r²SCAN+U gives Mo1 Ni2 O6 (P1) a net magnetisation of 0.00 μB per formula unit.
r²SCAN predicts that MgThN2 (P3m1) has a net magnetisation of 0.00 μB per formula unit.
revPBE+D3 gives C2 Si1 Ti3 (P6_3/mmc) a net magnetisation of 0.00 μB per formula unit.
r²SCAN predicts that V2H (P42/nnm) has a net magnetisation of 0.00 μB per formula unit.